Simulation summary

1. α-gallium mononitride, lithium–boron defect pair (LiGa–BGa): DFT-HSE06 (remark: the host may rearrange around B_Ga–Li_Ga(+2)) binding energy (positive if they attract) (Fermi level at the valence band's top) 0.96 eV